Simulation summary

AlAcS3 (P6_3/mmc)
functional: r2SCAN
volume of the unit cell (10 atoms): 209.4 Å³

PbCs2GeI2Br4 (I4/mmm)
functional: PET-OMat-S (machine-learned potential)
volume of the unit cell (Z = 2): 839.4 Å³